Computed values

Ba₅Zn₂(BO₃)₄F₂ (C2/c) / r2SCAN meta-GGA / ωLO,max: 1373 1/cm